DFT results

| Compound | Space group | Functional | Mean on site force constant (Lu) [N/m] | Mean on site force constant (Ru) [N/m] | Mean on site force constant (O) [N/m] |
|---|---|---|---|---|---|
| Lu6 O12 Ru1 | R-3, #148 | r²SCAN | 219 | 517 | 178 |